DFT results

Cu2PdF8 (P21/c); r2SCAN+U; Cu–F nearest-neighbor distance: 1.88 angstrom; Pd–F nearest-neighbor distance: 1.91 angstrom